Pt5ZnAs in P4/mmm was studied in DFT-r2SCAN, where its rms atomic displacement of platinum per Cartesian direction at 0 K equals 0.032 Å, its rms atomic displacement of zinc per Cartesian direction at 0 K equals 0.046 Å and its rms atomic displacement of arsenic per Cartesian direction at 0 K equals 0.038 Å.
FeLaF<sub>6</sub> in Fm-3m, no. 225 was studied in EV93, where its net spin moment equals 0.62 μ_B/atom.
N incorporated on the Se sublattice (NSe) in TbLiSe<sub>2</sub> in R-3m, no. 166 was studied in r²SCAN with HSE06 band edges (remark: further charges may be stable; 4f levels left out), where its (0/1−) charge transition level above the VBM equals 0.18 eV and its (0/1−) charge transition level below the CBM equals 2.12 eV.
Within DFT-HSE06, SnScTlS<sub>3</sub> in Cmcm, no. 63 is found to have a calculated energy band gap of 0.84 eV.
Ag<sub>2</sub>CuC<sub>3</sub>N<sub>3</sub>S<sub>3</sub> in Cm, no. 8 (+1.2% isotropic strain within the (001) plane) was studied in DFT-r2SCAN, where its lowest zone-centre optic mode frequency (negative when imaginary) equals 31.82 cm-1, its average high-frequency dielectric constant equals 3.685 and its directionally averaged long-wavelength refractive index equals 1.920.
Within DFT-r2SCAN, Mo<sub>3</sub>Ge<sub>2</sub> in P-1, no. 2 is found to have a theoretical density of 9.25 g/cm³, a decomposition energy (negative if stable) of 78 meV per atom, a cohesive energy per atom of 5.00 eV per atom and a density of states at the Fermi energy of 0.44 per eV per atom.
Within DFT-PBEsol, VTc in Pm-3m (wavelength: 633, thickness: 10) is found to have a b* of 1, a chroma C* of 2, a solar absorption efficiency of a flat surface of 34 %, a visible light transmission (VLT) at 10 nm film thickness of 10 %, a width of the spectral range with hyperbolic behavior of 0.00 eV and a reflectance difference between polarizations at 633 nm of 0 points.
Within r²SCAN+rVV10, amorphous Ge6Se49Te45 (remark: a learned potential made the glass; this method failed its lab check; its conductivities tend to be low) is found to have an Allen-Feldman thermal conductivity at 300 K of 0.135 W m-1 K-1 and a 300 K thermal diffusivity of 0.112 mm²/s.